formula; space group; functional; remark; result
InYSb2O8; P2/c; HSE06; -; unit cell volume (Z = 2) 299.3 Å³
Ag2PoI4; I4/m; r2SCAN+rVV10; -; unit cell volume (Z = 2) 498.5 Å³
C15 Fe2Zr; -; r2SCAN; -; "unit cell volume (24 atoms) 356.5 Å³; volume per atom 14.86 Å³"
Rh8Cu4NaO16; P-6m2; r2SCAN; -; "unit cell volume 364.8 Å³; number of formula units Z 1"
Ga2In2PSb3; P-4m2; PBEsol; -; "unit cell volume 233.5 Å³; number of formula units Z 1"
RhHo; Pm-3m; HSE06+D3; -; "unit cell volume 36.72 Å³; number of atoms in the cell 2; volume per atom 18.36 Å³"
Rb3BAs2; C2/c; HSEsol; -; "unit cell volume 807.8 Å³; number of atoms in the cell 24"
Mo8WTa3; Immm; r2SCAN; -; "unit cell volume (Z = 2) 387.8 Å³; volume per atom 16.16 Å³"
InMg2AgTe4; I-42m; r2SCAN+rVV10; -; "unit cell volume (Z = 2) 534.7 Å³; volume per atom 33.42 Å³"
SeI2; P42/mnm; MACE-MPA-0+D3(BJ) (machine-learned potential); -; unit cell volume (6 atoms) 243.8 Å³
Mg2Ga2(CN2)5; P-1; r2SCANh; -; unit cell volume (Z = 1) 210.7 Å³
Nb5CN4; R-3m; PET-OMAD-S (machine-learned potential); -; "unit cell volume (hexagonal axes) 319.0 Å³; number of formula units Z 3"
RhCu8; I4/mmm; r2SCAN; -; unit cell volume (Z = 2) 211.4 Å³
pyrite-type NiSe2; Pa-3; HSE06+D3; D3 may have made this false; "unit cell volume 213.5 Å³; number of atoms in the cell 12"
CdSb2O6; Pnma; r2SCAN+rVV10; -; "unit cell volume 431.6 Å³; number of formula units Z 4"
Mn4Mg21Ca3O32; Cmmm; r2SCAN+U; -; "unit cell volume 1236 Å³; number of formula units Z 2"
Mn22GaB6; Imm2; r2SCAN; -; "unit cell volume 657.7 Å³; number of atoms in the cell 58"
SnGeSeTe; Cm; PBEsol; -; "unit cell volume 418.8 Å³; number of formula units Z 4"
Ga5AlCo4Pt2; I4/mmm; PBEsol; -; "unit cell volume 299.6 Å³; number of atoms in the cell 24"
PbZrCaO5; P-1; r2SCAN+rVV10; -; "unit cell volume 224.5 Å³; number of formula units Z 2"
Pb2RbCl5; P21/c; LAK; -; unit cell volume (Z = 4) 939.2 Å³
ZnAu2GeTe4; I-42m; HSE06; -; unit cell volume (16 atoms) 482.3 Å³
OsGdSi3; I4mm; r2SCAN; -; unit cell volume (Z = 2) 173.6 Å³
H2ZnSiO4; Pm; PBEsol; -; unit cell volume (8 atoms) 58.76 Å³